First-principles data

PET-OMat-S+D3(BJ) (machine-learned potential) predicts that SrCu2Se2 (P-3m1) has a unit cell volume (5 atoms) of 101.5 Å³.
PET-OMat-S (machine-learned potential) predicts that CdZnSeTe (R3m) has a unit cell volume (hexagonal axes, 12 atoms) of 356.4 Å³ and a volume per atom of 29.70 Å³.
DFT-r2SCAN gives SmNiBi2 (I4/mmm) a unit cell volume (Z = 4) of 397.4 Å³.
r²SCAN+rVV10 gives La37Ga36 (Immm) a volume of the conventional unit cell (Z = 2) of 4157 Å³.
r²SCAN+rVV10 gives HfZrCCl2 (P3m1) a unit cell volume of 90.00 Å³ and a number of formula units Z of 1.
RPBE+D3 predicts that tetragonal bismuth chloride oxide (P4/nmm) has a cell volume of 117.7 Å³ and a number of formula units Z of 2.
DFT-PBEsol gives HgMg3Se3Te (P3m1) a unit cell volume of 226.1 Å³ and a number of formula units Z of 1.
DFT-r2SCAN gives Al5P4As (I-4m2) a unit-cell volume of 418.8 Å³, a number of formula units Z of 2 and a volume per atom of 20.94 Å³.
PBEsol+D3 predicts that Cd2SSe (R-3m) has a volume of the unit cell (hexagonal axes) of 249.6 Å³, a number of formula units Z of 3 and a volume per atom of 20.80 Å³.
PET-OMat-S (machine-learned potential) gives Zr3TaC4 (Pm-3m) a cell volume of 100.1 Å³ and a number of atoms in the cell of 8.
DFT-PBEsol gives Ca2Al3GaTe8 (Pm) a cell volume (14 atoms) of 425.1 Å³.
r²SCAN+U gives NiGeTeO6 (P312) a unit cell volume of 95.31 Å³, a number of formula units Z of 1 and a volume per atom of 10.59 Å³.
r²SCAN+rVV10 gives BaSrMgSbAs (Cmc21) a unit-cell volume (20 atoms) of 664.0 Å³.
DFT-r2SCAN gives Ir2In3 (P-3m1) a unit cell volume (5 atoms) of 97.15 Å³.
DFT-PBE predicts that lithium hexafluoroarsenate (LiAsF6) (Fm-3m) has a unit cell volume (32 atoms) of 452.8 Å³.
r²SCAN+U predicts that NiCoO4 (P2/m) has a unit cell volume of 62.10 Å³, a number of atoms in the cell of 6 and a volume per atom of 10.35 Å³.
DFT-r2SCAN gives LiCoAs (P4/nmm) a cell volume (Z = 2) of 85.98 Å³ and a volume per atom of 14.33 Å³.
DFT-r2SCAN predicts that Y2MgNSe2F (P-1) has a cell volume (28 atoms) of 529.8 Å³.
DFT-PBE predicts that HfGe2SiO8 (P3) has a unit-cell volume of 232.1 Å³ and a number of formula units Z of 1.
DFT-r2SCAN predicts that Cu3Ge (Imm2) has a unit cell volume (Z = 2) of 99.92 Å³.
DFT (LDA) predicts that WSn2 (I4/mcm) has a volume of the unit cell (Z = 4) of 240.8 Å³.
DFT-r2SCAN gives Sr2Au3InGe4 (P-4m2) a cell volume V (10 atoms) of 221.4 Å³.
DFT-PBEsol gives In3GaSb4 (R-3m) a volume of the unit cell (hexagonal axes) of 632.6 Å³ and a number of formula units Z of 3.
MACE-MPA-0 (machine-learned potential) gives Na2MnF6 (Fm-3m) a unit-cell volume of 496.7 Å³, a number of formula units Z of 4 and a volume per atom of 13.80 Å³.
MACE-MPA-0 (machine-learned potential) gives RuRhCoAl3 (P3m1) a unit cell volume of 77.84 Å³ and a number of atoms in the cell of 6.
DFT-PBE predicts that CuGaSTe (Aem2) has a unit cell volume of 772.6 Å³ and a number of atoms in the cell of 32.
DFT-r2SCAN predicts that Hf2GaSi (Amm2) has a unit cell volume of 141.4 Å³, a number of formula units Z of 2 and a volume per atom of 17.67 Å³.
PET-OMAD-S (machine-learned potential) predicts that CoNiSi2 (Pmn21) has a volume of the unit cell of 185.8 Å³ and a number of atoms in the cell of 16.
DFT-r2SCAN predicts that Sc12Co6Sn (Im-3) has a unit cell volume of 724.7 Å³, a number of atoms in the cell of 38 and a volume per atom of 19.07 Å³.
PBE+U gives K2ZnCrF7 (Imma) a unit cell volume (Z = 4) of 664.0 Å³ and a volume per atom of 15.09 Å³.
DFT-PBEsol predicts that PbBiAsO6 (P312) has a unit cell volume (9 atoms) of 129.5 Å³ and a volume per atom of 14.39 Å³.
rev-vdW-DF2 gives Ga2TeS (R3m) a volume of the unit cell (hexagonal axes) of 314.9 Å³ and a number of formula units Z of 3.